{"formula": "Hg2Zn3S2Te3", "sg": "R3m", "case": "+1% biaxial strain in the (10-10) plane, other dimensions held", "xc": "PET-OMat-S (machine-learned potential)", "frequency of the lowest Γ-point optical mode (negative values denote imaginary frequencies) [1/cm]": 18.52}
{"formula": "Sb2Te2S", "sg": "R-3m", "case": "(01-111) facet, terminated by Te over Sb", "xc": "r2SCAN+rVV10", "directionally averaged tensile surface stress [N/m]": 0.0}